When Ca3N2 (space group C2/m) is calculated with PET-MAD-S 1.6 (machine-learned potential), the unit-cell volume (Z = 6) is 514.2 Å³.